DFT results

SnCo₇ (Fm3̄m, No. 225) | r²SCAN | conventional cell volume 386.6 Å³ | number of formula units Z 4 | volume per atom 12.08 Å³
H₂HgSiO₄ (Pmc2₁, No. 26) | r²SCAN | volume of the unit cell (16 atoms) 144.7 Å³
MoWGe₂Si₂ (Cm, No. 8) | SevenNet-0 (machine-learned potential) | unit cell volume (12 atoms) 174.6 Å³
Nb₃TeI₃Cl₄ (P3m1, No. 156) | r2SCAN+rVV10 | cell volume 307.3 Å³ | number of atoms in the cell 11